When orthorhombic VInO₄ (Cmcm, orthorhombic) is calculated with HSE06+BSE, the lowest direct exciton binding energy is 1.066 eV, the energy of the first bright exciton is 3.786 eV and the real part of the complex refractive index at 589 nm with excitonic effects is 2.099. When free holes in orthorhombic SnAg₂BaS₄ (I222, orthorhombic) is calculated with HSE06 + spin-orbit coupling, the absolute Seebeck coefficient S(T = 900 K) at doping level N = 1e+18 cm⁻³ is 544 μV/K, the absolute Seebeck coefficient S(T = 900 K) at doping level N = 1e+19 cm⁻³ is 347 μV/K and the absolute Seebeck coefficient S(T = 900 K) at doping level N = 1e+20 cm⁻³ is 165 μV/K. When rhombohedral Rh₉YLa₂ (R-3m, rhombohedral) is calculated with r2SCAN meta-GGA, the formation energy per atom is -0.5 eV/atom. When TlFe3F9 (Amm2) is calculated with HSE06 hybrid DFT, the calculated E_g^dir is 1.20 eV and the calculated E_g^SOC is 1.19 eV. When orthorhombic GaSc₂B₂ (Cmmm, orthorhombic) is calculated with r2SCAN meta-GGA, the K_0 is 128 GPa. When monoclinic HfSrGe₂O₇ (C2, monoclinic) is calculated with r2SCAN meta-GGA, the average Sr Bader charge is 1.66 e, the average Hf Bader charge is 2.78 e, the average Ge Bader charge is 2.49 e and the average O Bader charge is -1.35 e. When monoclinic Al₄MgO₇ (C2/c, monoclinic) is calculated with r2SCAN shifted to the HSE06 gap, the n_∞ is 1.60, the electronic dielectric constant is 2.57, the index of refraction at 589 nm is 1.62, the long-wavelength Δn is 0.015, the birefringence at 589 nm is 0.016 and the V_d is 69. Experiment gives Al4MgO7 (spinel, Fd-3m) a refractive index of 1.724 (at 589 nm, synthetic, alumina-rich). When triclinic AgPtP₂O₈ (P-1, triclinic) is calculated with r2SCAN meta-GGA, the C45 is 9.3 GPa, the C46 is 11.7 GPa and the C56 is 21.1 GPa.